hybrid DFT (HSE06) predicts that a complex of tungsten substituting for indium and an indium vacancy defect (W_In–Vac_In) in cubic indium oxide has a pairing energy (Fermi level in the middle of the gap, energy cost of separating the pair) of 1.54 eV, a pairing energy (Fermi level at the conduction band minimum, energy cost of separating the pair) of 3.89 eV and a pairing energy (neutral defects, energy cost of separating the pair) of 5.44 eV.

hybrid DFT (HSE06) gives a complex of beryllium substituting for gallium and magnesium substituting for gallium (Be_Ga–Mg_Ga) in beta-gallium oxide (remark: the host may rearrange around Be_Ga–Mg_Ga(+1)) a pairing energy (Fermi level at the host's own trapped hole's level, energy cost of separating the pair) of 0.58 eV.

PBE0 gives a complex of nitrogen substituting for oxygen and scandium substituting for magnesium (N_O–Sc_Mg) in magnesium oxide (Fm-3m, #225) a pairing energy (N_O^• + Sc_Mg^• -> (N_O–Sc_Mg)^••, energy cost of separating the pair) of -0.60 eV, a pairing energy (N_O^× + Sc_Mg^• -> (N_O–Sc_Mg)^•, energy cost of separating the pair) of 0.06 eV and a pairing energy (N_O′ + Sc_Mg^• -> (N_O–Sc_Mg)^×, energy cost of separating the pair) of 1.00 eV.

PBE0 predicts that a complex of an oxygen vacancy defect and hydrogen at an interstitial site (Vac_O–H_i) in rutile tin dioxide has a pairing energy (Vac_O^•• + H_i^• -> (Vac_O–H_i)^•••, energy cost of separating the pair) of -0.60 eV.